compound	space group	theory	result
Ca<sub>2</sub>CdI<sub>6</sub>	P-31m	PET-OMat-S+D3(BJ) (machine-learned potential)	unit cell volume 343.8 Å³; number of formula units Z 1
MgPdAgGa	F-43m	r2SCAN meta-GGA	unit cell volume 253.3 Å³; number of formula units Z 4
V<sub>2</sub>Se<sub>5</sub>	P2<sub>1</sub>/m	rVV10	unit cell volume (Z = 2) 333.5 Å³
Tm<sub>2</sub>Fe<sub>2</sub>CoGa<sub>9</sub>	Cmcm	DFT (PBE)	unit cell volume (56 atoms) 884.8 Å³; volume per atom 15.80 Å³